Computed values

r2SCAN, quasi-harmonic to first order run on Ge1 Hf2 Sb3 (space group P-4m2) finished: mean linear thermal expansion at 300 K by r2SCAN = 11.3 10⁻⁶/K, mean linear thermal expansion from 300 to 1000 K by r2SCAN = 11.6 10⁻⁶/K, mean Grüneisen parameter at 300 K by r2SCAN = 1.83, thermal pressure coefficient at 300 K by r2SCAN = 3.31 MPa/K